Calculated properties

| Compound | Symmetry | Case | Method | Remark | Result | observed |
|---|---|---|---|---|---|---|
| AlCaF6Fr | Imma | - | r²SCAN | - | field gradient Vzz (Al) 1.61 ×10²¹ V/m²; field gradient's asymmetry (Al) 0.04; quadrupole coupling size (Al) 5.71 MHz; highest NQR line (Al) 1.71 MHz | - |
| Hf2Se3 | R-3 | - | r²SCAN | - | volume 23 Å³/atom | - |
| B2CuO6Pb2 | P21/c | - | r²SCAN | - | energy above hull 5 meV/atom; cohesive energy 5.36 eV/atom; density 7.09 g/cm³; formation energy with spin-orbit coupling -1.758 eV/atom | density = 7.172 g/cm³ (X-ray density) |
| Mn2NiSi | I-4m2 | - | r²SCAN | - | states at the Fermi level per eV per atom of its element (Mn 3d) 0.50; states at the Fermi level per eV per atom of its element (Ni 3d) 0.51; states at the Fermi level per eV per atom of its element (Si 3p) 0.23 | - |
| Fm-3m LaBi(100) on Fm-3m HgPo(100) | - | - | r2SCAN+rVV10 | - | work of separation 0.94 J/m²; shortest distance across 2.98 Å; contact potential -0.82 eV | - |
| CaClO | C2/m | 2D form, 2 layers | r2SCAN+D3(BJ)-ATM | - | cleavage energy 0.2 J/m2 | - |
| Sc3RuC4–BeTe(110) interface | - | - | r²SCAN | - | interface energy -0.49 J/m² | - |
| B1 BaO | - | - | AM05 | - | calculated band gap 2.0 eV | band gap = 3.9 eV |
| C19H13CoNO5 | C2/c | - | r2SCAN+rVV10 | - | quadrupole coupling size (Co) 114 MHz; highest NQR line (Co) 24.0 MHz | - |
| Al3Fe5 | Cmmm | -1.5% uniaxial strain along [001] | HSE | doubtful: the cells may be in different spin or electronic states, so their differences needn't come from the stated change | density of states within about 0.2 eV of the Fermi level 0.302 states/eV per atom; spin polarisation near the Fermi level -10.11 %; largest spin moment on one atom 2.927 μB | - |
| Al2GeS | I-42d | n-type conduction | r2SCAN with spin–orbit coupling | - | Seebeck coefficient at 600 K (doping 1e+18 per cm³) -528 μV/K; Seebeck coefficient at 600 K (doping 1e+19 per cm³) -332 μV/K; Seebeck coefficient at 600 K (doping 1e+20 per cm³) -159 μV/K; Seebeck coefficient at 600 K (doping 1e+21 per cm³) -53 μV/K | - |
| N2Sr3 | R-3 | - | r²SCAN | - | elastic constant (C11) 95.0 GPa; elastic constant (C12) 38.3 GPa; elastic constant (C13) 25.8 GPa; elastic constant (C33) 65.7 GPa; elastic constant (C44) 20.2 GPa; elastic constant (C14) 1.3 GPa | - |
| CsSc(SeO3)2 | Pnma | - | r²SCAN | - | isochoric specific heat at 298 K 0.450 J/(g K) | - |
| Y4RuPd | C2/c | - | r²SCAN | - | states at the Fermi level per eV per atom of its element (Y 4d) 0.85; states at the Fermi level per eV per atom of its element (Ru 4d) 0.27; states at the Fermi level per eV per atom of its element (Pd 4d) 0.13 | - |
| Pt3In7 | Im-3m | - | PBEsol with spin–orbit coupling | - | resistivity rise at 300 K 0.34 % per K; resistivity at 77 K 3.3 μΩ cm; resistivity of 8nm wire along best of three axes at 300 K 47 μΩ cm; current weighted mean free path at 300 K 14 nm; Drude lifetime at 300 K 16 fs; electronic thermal conductivity by Wiedemann Franz at 300 K 46 W/(m K) | - |
| S9Sb8Se3 | P-1 | 121Sb Mössbauer spectrum | r2SCAN+rVV10 | - | mean isomer shift against InSb -6.14 mm/s | - |
| Ga2Sr3Zn4 | C2/m | - | r²SCAN | - | resistivity times mean free path along worst axis 27.8 ×10⁻¹⁶ Ω m² | - |
| Ba3O9Y4 | R3 | - | r²SCAN | - | mean electronic relative permittivity 3.897; long-wavelength refractive index (mean over directions) 1.974; birefringence (extraordinary less ordinary index) 0.015 | - |
| AsBa4FSe2 | P2/m | - | HSE | - | lowest optical phonon at the zone centre (negative if imaginary) -79.55 cm⁻¹ | - |
| Ca4Ga3Ni2 | C2/m | - | r²SCAN | - | energy of formation -0.4 eV/atom | - |
| Ba2In2N4Sn | P21/m | - | r²SCAN | - | density 5.28 g/cm³; energy above competing phases 32 meV/atom; cohesive energy 3.94 eV/atom; states at Fermi level 0.38 per eV per atom | - |
| FPSi | P3m1 | - | r2SCAN+rVV10 shifted to the HSE06 gap | - | refractive index at 589 nm (across c) 2.55; refractive index at 589 nm (along c) 1.88 | - |
| CaTe2 | Pa-3 | F_Te, in the growth that favours it most | r2SCAN+rVV10 with HSE06 band edges | - | formation energy with Fermi level in mid gap 0.91 eV | - |
| Ag2CdO4 | I41/amd | - | r2SCAN with spin–orbit coupling | The undoped crystal's own electrons and holes change the coefficient by 10 μV/K or more up to 10¹⁸ per cm³ at 600 K and up to 10²⁰ at 900 K, and the second set's often at heavier doping and lower temperature too. Those values, of which some even have their sign reversed, hang on the gap, and on giving electrons and holes the same relaxation time. r2SCAN usually makes a gap too narrow. HSE06 gives these bands a gap of 1.99 eV | undoped Seebeck coefficient (a, 600 K) -517 μV/K; undoped Seebeck coefficient (a, 900 K) -385 μV/K; undoped Seebeck coefficient (c, 600 K) 707 μV/K; undoped Seebeck coefficient (c, 900 K) 571 μV/K | - |